Calculated properties

* PdSc<sub>2</sub>Ge<sub>3</sub> in #8: r2SCAN meta-GGA (remark: metallic, and in good metals electrons carry most of the heat) bulk over shear modulus 3.57, longitudinal sound speed 4.62 km/s, transverse sound speed 2.09 km/s, mean sound speed 2.35 km/s, Debye temperature 268 K, minimum lattice thermal conductivity 0.72 W/(m K)
* YbNaS<sub>2</sub> in #166: r2SCAN meta-GGA bulk over shear modulus 1.54, longitudinal sound speed 4.28 km/s, transverse sound speed 2.53 km/s, mean sound speed 2.80 km/s, Debye temperature 297 K, minimum lattice thermal conductivity 0.66 W/(m K)
* Al<sub>3</sub>Fe<sub>4</sub>Si in #123: r2SCAN meta-GGA (remark: metallic, and in good metals electrons carry most of the heat) bulk over shear modulus 1.54, longitudinal sound speed 7.30 km/s, transverse sound speed 4.31 km/s, mean sound speed 4.77 km/s, Debye temperature 623 K, minimum lattice thermal conductivity 1.7 W/(m K)
* Mo<sub>5</sub>Ta<sub>3</sub> in #71: r2SCAN meta-GGA (remark: metallic, and in good metals electrons carry most of the heat) bulk over shear modulus 2.26, longitudinal sound speed 5.53 km/s, transverse sound speed 2.92 km/s, mean sound speed 3.26 km/s, Debye temperature 383 K, minimum lattice thermal conductivity 0.98 W/(m K)